When Ga<sub>2</sub>(BO<sub>3</sub>)F<sub>3</sub> (P321) is calculated with DFT-r2SCAN, the magnetic moment is 0.00 μB/formula unit.